Simulation summary

According to r²SCAN, rhombohedral ScNi₃ in R3̄m, no. 166 has an elastic constant (C11) of 270 GPa, an elastic constant (C12) of 125 GPa, an elastic constant (C13) of 106 GPa, an elastic constant (C33) of 297 GPa, an elastic constant (C44) of 64.2 GPa and an elastic constant (C14) of 13.3 GPa.

According to r²SCAN, orthorhombic Nb₂Pt₃ in Immm, no. 71 has an elastic constant (C44) of 143 GPa, an elastic constant (C55) of 58.8 GPa and an elastic constant (C66) of 127 GPa.